Computed values

Calculations on Li on Sr's site in Sr4BiI5 (C2/m) (site 4i at 0.5 0 0.76) with HSE06 hybrid DFT (remark: further charges may be stable) yield a transition level above valence band (0/-1) of 0.31 eV and a transition level below conduction band (0/-1) of 1.68 eV.
With DD-RSH-CAM, we obtain for Zn vacancy in MgCd2ZnTe4 (I-4) (remark: further charges may be stable) a transition level above valence band (+2/0) of 0.41 eV, a transition level below conduction band (+2/0) of 2.22 eV, a transition level above valence band (0/-1) of 0.93 eV, a transition level below conduction band (0/-1) of 1.70 eV, a transition level above valence band (-1/-2) of 0.97 eV and a transition level below conduction band (-1/-2) of 1.66 eV.
With r2SCAN with HSE06 band edges, we obtain for K vacancy in K2TiO3 (Cmcm) (remark: further charges may be stable) a transition level above valence band (0/-1) of 0.98 eV and a transition level below conduction band (0/-1) of 4.21 eV.
With HSE06 hybrid DFT, we obtain for Se replacing As (Se_As) in lanthanum diarsenide (LaAs2) (Cc, no. 9) (site at 0.2 0.38 0.1, multiplicity 4, Wyckoff letter a) (remark: further charges may be stable) a transition level above valence band (+1/0) of 1.04 eV and a transition level below conduction band (+1/0) of 0.01 eV.
Calculations on the Ga–Mg complex (Ga_Hf–Mg_Hf) in HZO (HfZrO4) (Pc, no. 7) (alloy with ordered site occupancy) with PBE0 (remark: some electrons of Ga_Hf–Mg_Hf(-5) may be the host's own; Ga_Hf–Mg_Hf(-5) may not be converged; the host may rearrange around Ga_Hf–Mg_Hf(-5)) yield a transition level above valence band (-3/-5) of 5.91 eV.
Calculations on H in an interstitial position (H_i) in sodium metathioborate (NaBS2) (R-3c, no. 167) with DD-RSH-CAM yield a transition level above valence band (+1/-1) of 2.15 eV and a transition level below conduction band (+1/-1) of 2.49 eV.
With DD-RSH-CAM, we obtain for B on Dy's site in Dy2O3 (Ia-3) (site 8a at 0 0 0) (remark: 4f levels left out) a transition level above valence band (-1/-2) of 6.64 eV and a transition level below conduction band (-1/-2) of 0.27 eV.
With HSE06 hybrid DFT, we obtain for B replacing Al (B_Al) in MgTiIrAl (F-43m, no. 216) a transition level above valence band (0/-1) of 1.09 eV, a transition level below conduction band (0/-1) of 0.54 eV, a transition level above valence band (-1/-2) of 1.31 eV and a transition level below conduction band (-1/-2) of 0.32 eV.
Calculations on La replacing Hg (La_Hg) in Hg3CdS4 (I-42m, no. 121) (Wyckoff 4d, x = 0, y = 0.5, z = 0.25) with r2SCAN+rVV10 with HSE06 band edges yield a transition level above valence band (+1/0) of 0.82 eV and a transition level below conduction band (+1/0) of 0.00 eV.
Calculations on Li replacing Sr (Li_Sr) in Sr2ZrO4 (Pbam, no. 55) with HSE06 hybrid DFT yield a transition level above valence band (+1/0) of 0.62 eV, a transition level below conduction band (+1/0) of 4.49 eV, a transition level above valence band (0/-1) of 0.73 eV and a transition level below conduction band (0/-1) of 4.38 eV.
Calculations on Sn on In's site in Ag2InBS4 (I-4) with HSE06 hybrid DFT (remark: further charges may be stable) yield a transition level above valence band (+1/-1) of 1.54 eV and a transition level below conduction band (+1/-1) of 0.61 eV.
With DD-RSH-CAM, we obtain for N replacing O (N_O) in yttrium oxyfluoride (YOF) (Pnma, no. 62) a transition level above valence band (+3/+2) of 2.83 eV, a transition level below conduction band (+3/+2) of 5.68 eV, a transition level above valence band (0/-1) of 3.81 eV and a transition level below conduction band (0/-1) of 4.70 eV.
With DD-RSH-CAM, we obtain for a S vacancy defect (v_S) in In2SeS2 (P-3m1, no. 164) (remark: further charges may be stable; By its imaginary polar vibration the perfect crystal would distort at 0 K, and these numbers are for the undistorted form) a transition level above valence band (+2/+1) of 1.30 eV, a transition level below conduction band (+2/+1) of 0.00 eV, a transition level above valence band (+1/0) of 1.30 eV and a transition level below conduction band (+1/0) of 0.00 eV.
With DD-RSH-CAM, we obtain for Si replacing Al (Si_Al) in CuPt-ordered GaAlAs2 a transition level above valence band (+1/0) of 1.91 eV and a transition level below conduction band (+1/0) of 0.01 eV.
With HSE06 hybrid DFT, we obtain for Mg replacing Na (Mg_Na) in Na2Li(NH2)3 (P42/m, no. 84) (Wyckoff 2f, x = 0.5, y = 0.5, z = 0.25) a transition level above valence band (+1/0) of 3.96 eV and a transition level below conduction band (+1/0) of 0.03 eV.
Calculations on Cu in an interstitial position (Cu_i) in open-framework silicon (Si24) with r2SCAN with HSE06 band edges yield a transition level above valence band (+1/0) of 1.00 eV and a transition level below conduction band (+1/0) of 0.03 eV. In the lab, Si (Fd-3m) shows a defect level below the conduction band of 0.15 eV (for Cu, donor, interstitial Cu).
Calculations on Nb replacing W (Nb_W) in Sr3W2O9 (C2/c, no. 15) with DD-RSH-CAM (remark: further charges may be stable) yield a transition level above valence band (+2/+1) of 1.40 eV, a transition level below conduction band (+2/+1) of 4.05 eV, a transition level above valence band (+1/-1) of 1.83 eV and a transition level below conduction band (+1/-1) of 3.63 eV.
Calculations on a Zn vacancy defect (v_Zn) in leiteite (zinc metaarsenite) with HSE06 hybrid DFT yield a transition level above valence band (-1/-2) of 1.69 eV and a transition level below conduction band (-1/-2) of 3.15 eV.
Calculations on a Ba vacancy defect (v_Ba) in BaSi2O2N2 (Pbcn, no. 60) with DD-RSH-CAM yield a transition level above valence band (+2/0) of 0.05 eV, a transition level below conduction band (+2/0) of 5.74 eV, a transition level above valence band (0/-1) of 0.62 eV, a transition level below conduction band (0/-1) of 5.16 eV, a transition level above valence band (-1/-2) of 1.36 eV and a transition level below conduction band (-1/-2) of 4.43 eV.
Calculations on Li replacing Sr (Li_Sr) in Sr2B5O9(OH)·H2O (P1, no. 1) (site at 0.0 0.81 0.48, multiplicity 1, Wyckoff letter a) with r2SCAN with HSE06 band edges (remark: further charges may be stable) yield a transition level above valence band (0/-1) of 2.25 eV and a transition level below conduction band (0/-1) of 4.70 eV.
With r2SCAN with HSE06 band edges, we obtain for a W self-interstitial (W_i) in YWN3 (C2/c, no. 15) (remark: further charges may be stable) a transition level above valence band (+2/+1) of 1.87 eV, a transition level below conduction band (+2/+1) of 1.50 eV, a transition level above valence band (+1/0) of 2.24 eV and a transition level below conduction band (+1/0) of 1.13 eV.
With r2SCAN with HSE06 band edges, we obtain for a Mo vacancy defect (v_Mo) in silver dimolybdate (Ag2Mo2O7) (P-1, no. 2) (2i site at (0.33, 0.32, 0.75)) (remark: further charges may be stable) a transition level above valence band (-1/-2) of 1.36 eV, a transition level below conduction band (-1/-2) of 1.73 eV, a transition level above valence band (-2/-5) of 2.35 eV, a transition level below conduction band (-2/-5) of 0.73 eV, a transition level above valence band (-5/-6) of 2.75 eV and a transition level below conduction band (-5/-6) of 0.33 eV.
Calculations on Li in an interstitial position (Li_i) in scandium iodide (ScI3) (R-3, no. 148) with DD-RSH-CAM (remark: further charges may be stable) yield a transition level above valence band (+1/0) of 3.22 eV and a transition level below conduction band (+1/0) of 0.76 eV.
With HSE06 hybrid DFT, we obtain for F on O's site in amorphous MgAl2O4 (mean over sites) (remark: this method failed its lab check; a learned potential made the glass; the carrier often lies away from the defect) a transition level above valence band (+1/-1) of 4.74 eV and a transition level below conduction band (+1/-1) of 0.43 eV.
Calculations on a K vacancy defect (v_K) in KSc2F7 (Cmmm, no. 65) with HSE06 hybrid DFT (remark: further charges may be stable) yield a transition level above valence band (0/-1) of 1.16 eV and a transition level below conduction band (0/-1) of 7.19 eV.
Calculations on N replacing O (N_O) in Sr3CaHf4O12 (Pm, no. 6) (2c site (0.71, 0.29, 0.69)) with r2SCAN with HSE06 band edges (remark: further charges may be stable) yield a transition level above valence band (0/-1) of 2.32 eV and a transition level below conduction band (0/-1) of 3.59 eV.
Calculations on the C–Ca complex (C_O–Ca_Hf) in baddeleyite-type hafnia with r2SCAN meta-GGA (remark: the host may rearrange around C_O–Ca_Hf(+4)) yield a transition level above valence band (+4/+2) of 1.64 eV.
Calculations on interstitial Cu in smithsonite (ZnCO3) (R-3c) with r2SCAN with HSE06 band edges yield a transition level above valence band (+2/+1) of 1.20 eV, a transition level below conduction band (+2/+1) of 4.63 eV, a transition level above valence band (+1/0) of 4.57 eV, a transition level below conduction band (+1/0) of 1.25 eV, a transition level above valence band (0/-1) of 4.71 eV and a transition level below conduction band (0/-1) of 1.12 eV.
With r2SCAN with HSE06 band edges, we obtain for Mn replacing Ti (Mn_Ti) in PbTi3O7 (P21/m, no. 11) (2e (0.55, 0.25, 0.9)) a transition level above valence band (0/-1) of 1.82 eV, a transition level below conduction band (0/-1) of 1.50 eV, a transition level above valence band (-1/-2) of 2.50 eV and a transition level below conduction band (-1/-2) of 0.82 eV.
Calculations on antisite Te on the Ga sublattice (Te_Ga) in gallium(III) telluride (Ga2Te3) (Cc, no. 9) (site at 0.03 0.25 0.5, multiplicity 4, Wyckoff letter a) with r2SCAN+rVV10 with HSE06 band edges yield a transition level above valence band (-2/-3) of 1.24 eV and a transition level below conduction band (-2/-3) of 0.11 eV.
Calculations on a Sb self-interstitial (Sb_i) in InAlSb2 (I-42d, no. 122) with HSE06 hybrid DFT (remark: further charges may be stable) yield a transition level above valence band (+3/+1) of 0.18 eV, a transition level below conduction band (+3/+1) of 1.15 eV, a transition level above valence band (+1/0) of 0.47 eV, a transition level below conduction band (+1/0) of 0.85 eV, a transition level above valence band (0/-1) of 0.90 eV and a transition level below conduction band (0/-1) of 0.43 eV.
With HSE06 hybrid DFT, we obtain for P replacing Ta (P_Ta) in B-tantala a transition level above valence band (+2/0) of 1.43 eV and a transition level below conduction band (+2/0) of 3.27 eV.